Simulation summary

Compound; Symmetry; Theory; Remark; Result
Cd4HgS5; R3m; PBEsol; -; "unit cell volume (hexagonal axes) 744.8 Å³; number of formula units Z 3"
monoclinic RbCs2Br3F6; C2/m; PET-MAD-S 1.6 (machine-learned potential); -; "cell volume V (Z = 2) 706.1 Å³; volume per atom 29.42 Å³"
InGa3BSb5; R3m; PBEsol; -; "unit cell volume (hexagonal axes) 824.0 Å³; number of atoms in the cell 30"
orthorhombic OsO2Cl2; Fmmm; rev-vdW-DF2; doubtful: it relaxed to a cell whose proportions differ from the given one's by over 8%; "unit cell volume 382.6 Å³; number of atoms in the cell 20"
tetragonal CuK4RbO2Se; P4/mmm; r2SCAN+D4; -; cell volume (9 atoms) 249.1 Å³
tetragonal VTaGe; P4/nmm; BEEF-vdW; -; "volume of the conventional unit cell (6 atoms) 92.58 Å³; volume per atom 15.43 Å³"
Sc2PCl; Fmmm; LDA; -; unit cell volume (Z = 8) 597.2 Å³
rhombohedral SbAlF6; R-3; HSE06; -; "volume of the conventional unit cell (hexagonal axes) 361.1 Å³; number of atoms in the cell 24; volume per atom 15.05 Å³"
orthorhombic Cd4Te3Se; Amm2; PET-OMAD-S (machine-learned potential); -; "cell volume 550.7 Å³; number of atoms in the cell 16"
ZnO; P42/mnm; PBE+D3(BJ); -; "cell volume 100.9 Å³; number of atoms in the cell 8; volume per atom 12.62 Å³"
monoclinic SnZnAu2STe3; Cm; r²SCAN; -; cell volume V (16 atoms) 464.7 Å³
CsTiO(AsO4); Pna21; HSE06; -; unit cell volume (64 atoms) 994.6 Å³
RbSiH3; P21/m; HISS; -; unit cell volume (Z = 2) 184.2 Å³
Cs8Pb7SnO12; P21/m; HSE06; -; "unit-cell volume 1634 Å³; number of formula units Z 2"
trigonal Mn4NbHf; P-3m1; r²SCAN; -; "unit cell volume 183.0 Å³; number of atoms in the cell 12; volume per atom 15.25 Å³"
Mn3As; Pm-3n; r²SCAN; -; "unit cell volume 113.9 Å³; number of atoms in the cell 8; volume per atom 14.24 Å³"